DFT (r2SCAN) predicts that TmYO3 (C2) (remark: 4f moments left out) has a magnetic moment of 0.00 μB per formula unit.
hybrid DFT (HSE06) gives corundum-type iridium(III) oxide a magnetic moment of 0.00 μB per formula unit.
r²SCAN+rVV10 gives Ac2ThSnSe3 (Cc) a magnetic moment of 0.00 μB per formula unit.
r²SCAN+rVV10 predicts that GdCuGa3 (I4mm) (remark: the magnetic order is undecided) has a magnetic moment of 7.11 μB per formula unit.